tetragonal In$_3$GaSe$_4$ in I-42m was studied in DFT (r2SCAN), where its unit cell volume equals 435.8 Å³ and its number of formula units Z equals 2.
hexagonal Ti$_4$InN$_2$S in P-6m2 was studied in SevenNet-l3i5 (machine-learned potential), where its conventional cell volume (8 atoms) equals 107.6 Å³.
Mg4HfSnO8 in P2/m was studied in DFT (r2SCAN), where its cell volume (14 atoms) equals 155.9 Å³ and its volume per atom equals 11.14 Å³.
TiVMoMn in P4mm was studied in DFT (r2SCAN), where its unit cell volume equals 58.92 Å³ and its number of atoms in the cell equals 4.
tetragonal LaRhNiSnAs in P4/nmm was studied in DFT (r2SCAN), where its conventional cell volume equals 193.4 Å³ and its number of atoms in the cell equals 10.
wurtzite CdSe in P6$_3$mc was studied in PET-MAD-S 1.6 (machine-learned potential), where its volume of the unit cell equals 115.4 Å³ and its number of formula units Z equals 2.
orthorhombic CdHgTe$_2$ in Fdd2 was studied in PET-OMat-S (machine-learned potential), where its conventional cell volume equals 1174 Å³ and its number of formula units Z equals 8.
Within r²SCAN+rVV10, cubic NaLuO$_2$ in Fd-3m is found to have a volume of the unit cell of 821.1 Å³ and a number of atoms in the cell of 64.
tetragonal Ru$_4$PtAl$_5$ in P4/mmm was studied in r²SCAN-L, where its volume of the unit cell (Z = 1) equals 135.7 Å³.
Pb3ZrHf2O9 in P4/mmm was studied in DFT (PBEsol), where its unit cell volume equals 210.8 Å³ and its number of formula units Z equals 1.
Within r²SCAN+rVV10, K4SnS4 in P-421c is found to have a volume of the conventional unit cell of 545.2 Å³ and a number of formula units Z of 2.
orthorhombic MoB$_2$ in Pmmn was studied in r²SCAN+SOC, where its cell volume V (6 atoms) equals 57.09 Å³.
Within DFT (PBEsol), Sr2TiSnO6 in P4/mmm is found to have a cell volume (Z = 1) of 126.0 Å³.
Within SevenNet-0 (machine-learned potential), Ba3Mg3CdAu4 in Cm is found to have a volume of the unit cell (Z = 2) of 618.5 Å³.
tetragonal ordered In$_{2.5}$Ga$_{0.5}$S$_4$ in I-4 was studied in PET-OMAD-S (machine-learned potential), where its volume of the unit cell equals 646.4 Å³ and its number of atoms in the cell equals 28.
Sc3Al17N17 in P3m1 was studied in DFT (r2SCAN), where its unit cell volume (Z = 1) equals 422.5 Å³ and its volume per atom equals 11.42 Å³.
SiGe5N8 in I-4 was studied in DFT (r2SCAN), where its unit cell volume equals 306.9 Å³ and its number of formula units Z equals 2.
Within PET-OMat-S (machine-learned potential), orthorhombic VRe in Imma is found to have a cell volume V (8 atoms) of 112.7 Å³ and a volume per atom of 14.09 Å³.
tetragonal ordered HgSn$_{0.5}$Ge$_{0.5}$P$_2$ in I-4 was studied in r²SCAN+rVV10, where its conventional cell volume equals 377.5 Å³ and its number of atoms in the cell equals 16.
Pd7In in Fm-3m was studied in DFT-LDA, where its conventional cell volume equals 469.5 Å³ and its number of formula units Z equals 4.
tetragonal GeO$_2$ was studied in DFT (PBEsol), where its unit cell volume (6 atoms) equals 56.64 Å³.
In2Ga2TeS3 in Fmm2 was studied in DFT (r2SCAN), where its unit-cell volume (32 atoms) equals 824.3 Å³.
TaIrGe in P-42m was studied in DFT (r2SCAN), where its cell volume equals 219.2 Å³ and its number of atoms in the cell equals 12.
Within HISS, orthorhombic Cu$_2$CdSnS$_2$Se$_2$ in Fmm2 is found to have a unit cell volume (Z = 4) of 730.4 Å³.
monoclinic VCo in P2$_1$/m was studied in hybrid DFT (HSE06), where its unit cell volume (Z = 2) equals 45.23 Å³.
Within DFT (r2SCAN), orthorhombic WNiB$_2$ in Pmma is found to have a conventional cell volume of 74.16 Å³ and a number of formula units Z of 2.
Within optB88-vdW, hcp Y in P63/mmc is found to have a conventional cell volume (2 atoms) of 63.86 Å³.
tetragonal Ag$_3$Au$_{12}$Sb in P4/mmm was studied in DFT (r2SCAN), where its cell volume (16 atoms) equals 287.2 Å³.
tetragonal CeNiBeSi$_2$ in I-4m2 was studied in DFT (r2SCAN), where its unit cell volume equals 152.5 Å³ and its number of atoms in the cell equals 10.
Y4Co9Si5 in R-3m was studied in DFT (PBE), where its unit cell volume (hexagonal axes, Z = 3) equals 765.2 Å³.
Within r²SCAN+rVV10, RbK₄CuO₂Se in P4/mmm, No. 123 is found to have a unit cell volume (9 atoms) of 246.4 Å³.
tetragonal Ti$_2$Ag in I4/mmm was studied in DFT (PBEsol), where its unit cell volume equals 99.40 Å³ and its number of formula units Z equals 2.